NaInNb(PO₄)₃ (R3̄, no. 148) by an optimally tuned hybrid (PBE-based) → tuned short-range Hartree–Fock exchange fraction 34.1 %, position variance ⟨r²⟩ − ⟨r⟩² of the tuning Wannier function 0.85 Å²
Sr6P3N (P21/c) by an optimally tuned hybrid (PBE-based) → tuned short-range Hartree–Fock exchange fraction 24.3 %, position variance ⟨r²⟩ − ⟨r⟩² of the tuning Wannier function 3.36 Å²
K2AuP (Cmcm) by an optimally tuned hybrid (PBE-based) → tuned short-range Hartree–Fock exchange fraction 22.0 %, position variance ⟨r²⟩ − ⟨r⟩² of the tuning Wannier function 3.47 Å²